Calculated properties

DFT-r2SCAN predicts that NaZn3GaO5 (space group P1) has a unit cell volume of 122.4 Å³ and a number of atoms in the cell of 10.
MACE-MPA-0 (machine-learned potential) predicts that Y2SiS (space group C2/m) has a unit cell volume (Z = 2) of 186.0 Å³.